At the HSE06 + spin-orbit coupling level, electrons in trigonal Ca2BaP2 (No. 164) shows a 600 K Seebeck coefficient when doped to 1e+18 carriers per cubic centimeter of -618 μV K⁻¹, a 600 K Seebeck coefficient when doped to 1e+19 carriers per cubic centimeter of -420 μV K⁻¹, a 600 K Seebeck coefficient when doped to 1e+20 carriers per cubic centimeter of -228 μV K⁻¹ and a 600 K Seebeck coefficient when doped to 1e+21 carriers per cubic centimeter of -78 μV K⁻¹.

At the r²SCAN+U+rVV10 level, monoclinic MnLiCsCl4 (No. 11) shows an electron effective mass me* along the b direction of 2.9 m0, an electron mass 6° off the a-axis of 3.5 m0 and an effective electron mass at 6° to the ab-plane normal of 7.2 m0.

At the HSE06 + spin-orbit coupling level, holes in monoclinic ordered Sr0.5Ca0.5O2 (No. 5) shows a 900 K Seebeck coefficient when doped to 1e+18 carriers per cubic centimeter of 810 μV K⁻¹, a 900 K Seebeck coefficient when doped to 1e+19 carriers per cubic centimeter of 612 μV K⁻¹, a 900 K Seebeck coefficient when doped to 1e+20 carriers per cubic centimeter of 416 μV K⁻¹ and a 900 K Seebeck coefficient when doped to 1e+21 carriers per cubic centimeter of 236 μV K⁻¹.

At the r2SCAN meta-GGA level, tetragonal ytterbium arsenate (YbAsO4) (No. 141) shows a net magnetic moment μ of 0.00 μ_B/atom.

According to r2SCAN meta-GGA, monoclinic KB21H18 (No. 5) has a Fröhlich α (electrons) of 8.40 and an average ħω_LO of 14 meV.

At the r2SCAN meta-GGA level, monoclinic VMn2Te4 (No. 12) shows a mean Bader charge on manganese atoms of 0.97 e, a mean Bader charge on vanadium atoms of 1.11 e and a mean Bader charge on tellurium atoms of -0.76 e.

According to r²SCAN with HSE06 band edges, an O-on-F antisite defect (O_F) in monoclinic VNaO2F2 (No. 4) (site 2a at 0.12 1.0 0.89) has a zero-phonon line (ZPL) for electron capture at q = 0 of 2.28 eV, a reorganisation energy λ for electron capture by a centre of charge 0 of 1.50 eV, a mean phonon energy ħω for electron capture at q = 0 of 60 meV, a lower-bound Huang-Rhys factor for capture of an electron by the defect with charge 0 of 24.8, a classical activation energy for non-radiative electron capture by a centre of charge 0 of 0.10 eV and a peak emission energy Eem for electron capture at charge 0 (if radiative) of 0.79 eV.

According to r2SCAN meta-GGA, monoclinic ordered AuBSe1.5S0.5 (No. 5) has a theoretical lowest direct bandgap including spin-orbit interaction of 1.23 eV.

According to HSE06 hybrid DFT, orthorhombic Pb3Si (No. 51) has a theoretical electronic band gap of 0.00 eV.

According to HSE06 hybrid DFT, cubic IrPbNaH6 (110) (No. 216) (5.2 Å film) has a surface ionization energy of 5.30 eV.

According to r2SCAN meta-GGA, a neutral Ge vacancy (V_Ge) in orthorhombic magnesium germanium nitride (Ge-rich) has a total magnetic moment change ΔM of 0.0 μ_B.

According to r2SCAN meta-GGA, K4CoIr3S8 (R-3m) has an energy separation between the two highest valence bands of 0.15 eV.